DFT results

Q: What does r²SCAN give for BaPd3Sb2 in C2/m?
A: The nearest-neighbour bond length d(Pd–Sb) is 2.58 Å and the nearest-neighbour bond length d(Ba–Pd) is 3.57 Å.

Task: estimate the r²SCAN result for Fr2SnO3 in Cmcm.
Answer: nearest-neighbour bond length d(Sn–O) 1.95 Å and nearest-neighbour bond length d(Fr–O) 3.19 Å

Q: What does r²SCAN+rVV10 give for FrGdPo2 in R-3m?
A: The nearest-neighbour bond length d(Gd–Po) is 3.21 Å and the nearest-neighbour bond length d(Fr–Po) is 3.91 Å.

Q: What does r²SCAN give for La3RhPd in P21/c?
A: The nearest-neighbour bond length d(La–Rh) is 2.89 Å and the nearest-neighbour bond length d(La–Pd) is 2.95 Å.

Task: estimate the r²SCAN result for LaMgPd4Sb2 in R-3m.
Answer: nearest-neighbour bond length d(Mg–Pd) 2.57 Å, nearest-neighbour bond length d(Pd–Sb) 2.67 Å and nearest-neighbour bond length d(La–Pd) 3.20 Å

Task: estimate the r²SCAN+rVV10 result for AgAuAl2Te4 in I-4.
Answer: nearest-neighbour bond length d(Al–Te) 2.63 Å, nearest-neighbour bond length d(Au–Te) 2.74 Å and nearest-neighbour bond length d(Ag–Te) 2.76 Å

Q: What does r²SCAN+rVV10 give for Tl3NpSb2Te6 in C2/m?
A: The nearest-neighbour bond length d(Sb–Te) is 3.07 Å, the nearest-neighbour bond length d(Np–Te) is 3.14 Å and the nearest-neighbour bond length d(Tl–Te) is 3.38 Å.

Q: What does r²SCAN+rVV10 give for Fr2AgAmCl6 in Fm-3m?
A: The nearest-neighbour bond length d(Am–Cl) is 2.69 Å, the nearest-neighbour bond length d(Ag–Cl) is 2.70 Å and the nearest-neighbour bond length d(Fr–Cl) is 3.81 Å.